Simulation summary

With GGA-PBEsol, we obtain for tetragonal ZrV2Ga4 [I4/mmm, #139] a conventional cell volume (14 atoms) of 209.8 Å³.

Calculations on cubic LaTm3Se3S3 [I213, #199] with r²SCAN yield a unit cell volume (80 atoms) of 2178 Å³ and a volume per atom of 27.23 Å³.

Calculations on cubic HfW [Pm-3m, #221] with PET-OMAD-S (machine-learned potential) yield a unit-cell volume of 35.81 Å³ and a number of atoms in the cell of 2.

With PET-OMat-S (machine-learned potential), we obtain for NaAg3Li2Sb2 [P3m1] a unit cell volume (Z = 1) of 172.4 Å³.

Calculations on tetragonal ScTi2C2N [I4/mmm, #139] with r²SCAN yield a volume of the conventional unit cell of 126.7 Å³ and a number of formula units Z of 2.

With r²SCAN, we obtain for nepheline (KNa3Al4Si4O16) a volume of the unit cell of 720.2 Å³ and a number of atoms in the cell of 56.

With r²SCAN, we obtain for Ga4P3N [Cm] a cell volume V of 285.5 Å³, a number of formula units Z of 2 and a volume per atom of 17.84 Å³.

With PET-OMAD-S (machine-learned potential), we obtain for orthorhombic Ta4NbW [Amm2, #38] a unit cell volume of 207.3 Å³ and a number of atoms in the cell of 12.

With r2SCAN+D3(BJ), we obtain for 1T-TaSe2 [P-3m1] a cell volume V of 66.15 Å³ and a number of atoms in the cell of 3.

With EAM (force field), we obtain for monoclinic Co2NiPd5 [P2/m, #10] a unit cell volume of 108.9 Å³ and a number of atoms in the cell of 8.

With HISS, we obtain for tetragonal ScAuCu [P4/mmm, #123] a unit cell volume of 100.6 Å³, a number of formula units Z of 2 and a volume per atom of 16.77 Å³.

With MS1, we obtain for tetragonal Pt5Li [P4/mmm, #123] a unit-cell volume (Z = 1) of 85.76 Å³.

Calculations on hexagonal TiNbAlC [P63mc, #186] with PET-MAD-S 1.6 (machine-learned potential) yield a unit-cell volume (Z = 2) of 112.9 Å³ and a volume per atom of 14.11 Å³.

Calculations on monoclinic Hf3ZrSi8 [Cm, #8] with PET-OMAD-S (machine-learned potential) yield a volume of the unit cell of 384.1 Å³, a number of atoms in the cell of 24 and a volume per atom of 16.00 Å³.

With r²SCAN, we obtain for cubic AgSbO3 [Fd-3m, #227] a volume of the conventional unit cell of 1088 Å³ and a number of formula units Z of 16.

With SevenNet-0 (machine-learned potential), we obtain for tetragonal RuMn2Al3 [P4/mmm, #123] a conventional cell volume (6 atoms) of 80.91 Å³.